{"compound": "HfTaN", "space_group": "P3m1, No. 156", "method": "the bands' velocities (r2SCAN, with PBEsol's spin-orbit correction)", "ωp (r2SCAN + SOC correction, if any) [eV]": 3.35}
{"compound": "TaAl2", "space_group": "I41/amd, No. 141", "system": "spin-orbit: if heavy", "method": "the bands' velocities (r2SCAN, with PBEsol's spin-orbit correction)", "ωp (r2SCAN + SOC correction, if any) [eV]": 2.78}
{"compound": "La2Th3", "space_group": "R-3m, No. 166", "method": "the bands' velocities (r2SCAN, with PBEsol's spin-orbit correction)", "ωp (r2SCAN + SOC correction, if any) [eV]": 3.81}